Computed values

## Li2(BF4)F in I41/amd
DFT (r2SCAN) results
specific isochoric heat capacity cv at T = 298 K: 1.20 J g⁻¹ K⁻¹

## NaMnFe2(PO4)3 in C2/c
r2SCAN+U results
elastic stiffness constant C44: 53.8 GPa
elastic stiffness constant C55: 61.0 GPa
elastic stiffness constant C66: 36.5 GPa
elastic stiffness constant C15: -1.1 GPa
elastic stiffness constant C25: -0.4 GPa
elastic stiffness constant C35: -19.7 GPa

## BiSb2As in R3m
r2SCAN+rVV10 results
Bi 6s orbital occupancy per atom: 1.9
bismuth 6s band centre (filled states only, Fermi level at zero): -11.11 eV
Bi 6p orbital occupancy per atom: 3.1
bismuth 6p band centre (filled states only, Fermi level at zero): -3.04 eV
Sb 5s orbital occupancy per atom: 1.8
antimony 5s band centre (filled states only, Fermi level at zero): -9.28 eV

## CrAsTe in Pca21
hybrid DFT (HSE06) results
calculated min. direct gap: 1.42 eV
calculated band gap with SOC: 1.03 eV

## LiSrC3O3N3 in C2/c, at 300 K
DFT (r2SCAN) results
frequency at 50% cumulative lattice thermal conductivity: 63 1/cm
frequency at 90% cumulative lattice thermal conductivity: 163 1/cm

## In5AlAs6 in R3
hybrid DFT (HSE06) results
ΔEf: -0.40 eV per atom

## BiSbTeSe2 in R3m
hybrid DFT (HSE06) results
calculated electronic band gap: 0.73 eV
expt.: BiSbTeSe2 (phase not stated): band gap 0.3 eV (single crystal, approximate, bulk gap of topological insulator)

## V3(PO4)2 in C2/m
r2SCAN+U results
maximum atomic magnetic moment μ_max: 2.23 μ_B
saturation magnetization: 0.00 T
ferromagnetic stabilization energy relative to the lowest competing magnetic order: -231 meV per magnetic atom

## Na3Be2F8 in R-3m
hybrid DFT (HSE06) results
calculated electronic band gap: 0.00 eV

## CsBe2PH2 in Cmcm
DFT (r2SCAN) results
n-type DOS effective mass: 0.54 m_0
effective DOS Nc (T = 300 K): 9.9e+18 per cm³
energy difference between the first and second conduction bands: 0.82 eV
effective mass of a hole (m*h): 1.5 m_0
density of states effective mass of holes: 2.7 m_0
NV (300 K): 1.1e+20 per cm³

## CoMnB2O5 in P-1
r2SCAN+U results
Curie–Weiss temperature: -42 K

## Ba2Zn4Sn3Ge in P-4m2
DFT (r2SCAN) results
lightness (L*): 79
CIE a*: -2
b* value: -2
C* value in CIELAB color space: 3

## Li2YTl in Fm-3m
DFT (r2SCAN) results
Y 4d partial density of states at the Fermi level per eV per Y atom: 0.65
Tl 6s partial density of states at the Fermi level per eV per Tl atom: 0.002
Tl 6p partial density of states at the Fermi level per eV per Tl atom: 0.056

## ordered Sn0.75Ge0.25O2 in P-4m2, pressure: 2.5 GPa
DFT (PBEsol) results
remark: without LO-TO splitting
highest optical phonon frequency at Γ: 780 1/cm

## La2ZnGa in Fm-3m
DFT (r2SCAN) results
ε2 at 3 eV excluding the intraband (Drude) term: 10
ε2 at 5 eV excluding the intraband (Drude) term: 6.9

## HfCu2 in I4/mmm, (110) surface, d_slab = 11.5 Å
v2-sregTM results
density of states N(E) averaged over approximately EF ± 0.2 eV: 0.452 states/eV per atom

## SbI3 in P-31m
DFT (LDA) results
VRH shear modulus G: 6.75 GPa
Young's modulus (Voigt–Reuss–Hill average): 17.29 GPa
single-crystal elastic constant C11: 29.22 GPa
single-crystal elastic constant C12: 9.73 GPa
single-crystal elastic constant C13: 5.87 GPa

## KPaAs2 in R-3m
r2SCAN+rVV10 results
effective mass of electrons in the (001) plane: 11 m_0
effective mass of electrons along the crystallographic c axis: 3.9 m_0

## C40 CrSi2, Sb at the Si position (Sb(Si)), defect formation energy minimized over growth conditions
r2SCAN with HSE06 band edges results
remark: further charges may be stable
formation energy for EF in the middle of the band gap: 3.25 eV

## ThPtSn in F-43m, n-type conduction
HSE06 + SOC results
peak thermoelectric power factor per relaxation time at room temperature: 22 ×10¹⁰ W/(m K² s)
peak thermoelectric power factor per relaxation time at 600 K: 55 ×10¹⁰ W/(m K² s)
peak thermoelectric power factor per relaxation time at 900 K: 96 ×10¹⁰ W/(m K² s)

## Cs2AuI in P4/mmm
DFT (PBEsol) results
ΔEf: -0.93 eV per atom

## C5H4MnN2O5 in P21
r2SCAN+rVV10 results
E_hull: 126 meV atom⁻¹
cohesive energy Ec: 5.23 eV per atom
D_calc: 2.19 g/cm3

## BaSr2Si3O9 in P-1, temperature: 300 K
DFT (r2SCAN) results
median free path ℓ of the phonons that carry heat: 10 nm
median speed of heat-carrying phonons: 2.4 km s⁻¹
median relaxation time of heat-carrying phonons: 4.2 ps

## V3Cl8 in C2/m
r2SCAN+U+rVV10 results
E_hull: 9 meV atom⁻¹
D_calc: 2.92 g/cm3

## MgZnSn2As4 in I-4, (110) surface, ZnSnAs2 termination above As, from the bulk band edges
r2SCAN+rVV10 results
surface ionization potential (IP): 5.33 eV

## Ca3ZnCoO6 in C2/c
r2SCAN+U results
effective mass of electrons: 11.00 m_0

## NiCO4 in P21
r2SCAN+U results
n-type DOS effective mass: 8.2 m_0
effective DOS Nc (T = 300 K): 5.9e+20 per cm³
energy separation to the next conduction band of the same spin: 0.00 eV
E_CBM(opposite spin) − E_CBM: 1.54 eV
effective mass of a hole (m*h): 11 m_0
density of states effective mass of holes: 14 m_0

## La2AgAu3 in Imm2
DFT (r2SCAN) results
first-neighbor distance r(Ag–Au): 2.68 angstrom
distance between nearest gold atoms: 2.73 angstrom
first-neighbor distance r(La–Au): 3.16 angstrom

## Ga2AsP(001) [zincblende (100)] deposited on SrTiN2(001)
r2SCAN+rVV10 with HSE06 band edges results
band offset VBM(Ga2AsP) − VBM(SrTiN2): 0.902 eV
band offset CBM(Ga2AsP) − CBM(SrTiN2): 0.744 eV

## BaTb2PdO5 in P4/mbm
DFT (r2SCAN) results
avg. Bader charge (Ba): 1.54 e
avg. Bader charge (Tb): 2.15 e
avg. Bader charge (Pd): 0.74 e
avg. Bader charge (O): -1.31 e

## olivine LiNiAsO4
r2SCAN+U shifted to the HSE06 gap results
refractive index n along [100] at λ = 589 nm: 1.84
refractive index for 589 nm light polarised parallel to the b-axis: 1.82
refractive index along the c axis at 589 nm: 1.88

## Sc3HfTi2N6 in C2/m
DFT (r2SCAN) results
Hf-site Vzz: 0.70 ×10²¹ V/m²
EFG asymmetry (Hf): 0.64
size of the Hf NMR quadrupolar coupling CQ: 57.4 MHz
highest nuclear quadrupole resonance frequency of hafnium: 11.8 MHz
Ti-site Vzz: -0.50 ×10²¹ V/m²
EFG asymmetry (Ti): 0.23